Simulation summary

Within DFT-PBEsol, PtCdH6 in R-3, no. 148 is found to have a conventional cell volume (hexagonal axes, Z = 3) of 214.5 Å³.
Within PBE+U, Rh9Gd4Si5 in R-3m, no. 166 is found to have a cell volume (hexagonal axes, 54 atoms) of 905.6 Å³ and a volume per atom of 16.77 Å³.
Within DFT-HSE06, BeZn2O3 in Imm2, no. 44 is found to have a cell volume (12 atoms) of 119.5 Å³.
AlNi in R-3m, no. 166 was studied in DFT-r2SCAN, where its volume of the unit cell (hexagonal axes) equals 73.22 Å³, its number of atoms in the cell equals 6 and its volume per atom equals 12.20 Å³.
Within DFT-r2SCAN, VNi5Ir6 in Immm is found to have a conventional cell volume (Z = 2) of 302.9 Å³.
Within DFT-HSE06, SnSr2O4 in P4_2/ncm, no. 138 is found to have a volume of the unit cell of 417.0 Å³ and a number of atoms in the cell of 28.
Within PET-OMAD-S (machine-learned potential), Au3SbBi2 in P3m1, no. 156 is found to have a volume of the conventional unit cell (Z = 1) of 158.5 Å³ and a volume per atom of 26.42 Å³.
Mg2CdHgTe4 in P3m1 was studied in DFT-PBEsol, where its cell volume V equals 271.0 Å³ and its number of atoms in the cell equals 8.
Within PET-MAD-S 1.6 (machine-learned potential), Ga2Pt2ScSr in P-3m1, no. 164 is found to have a volume of the unit cell (Z = 1) of 124.0 Å³ and a volume per atom of 20.67 Å³.
wurtzite LiI was studied in r2SCAN+rVV10, where its conventional cell volume (Z = 2) equals 128.4 Å³.
Within PET-OMat-S (machine-learned potential), In2Pd in Immm, no. 71 is found to have a unit-cell volume of 122.7 Å³ and a number of atoms in the cell of 6.
Pd4Y3 in R-3, no. 148 was studied in MEAM (force field), where its unit cell volume (hexagonal axes) equals 851.3 Å³, its number of formula units Z equals 6 and its volume per atom equals 20.27 Å³.
Within PET-OMAD-S (machine-learned potential), rocksalt TlBr is found to have a unit-cell volume of 281.9 Å³ and a number of formula units Z of 4.
Within DFT-PBEsol, TiHf3N4 in Pm-3m, no. 221 is found to have a unit cell volume (8 atoms) of 87.33 Å³.
Nb2La5O12 in C2/m, no. 12 was studied in DFT-r2SCAN, where its volume of the unit cell equals 591.5 Å³ and its number of formula units Z equals 2.
ScAgZn6 in Amm2 was studied in DFT-r2SCAN, where its volume of the unit cell equals 751.8 Å³, its number of formula units Z equals 6 and its volume per atom equals 15.66 Å³.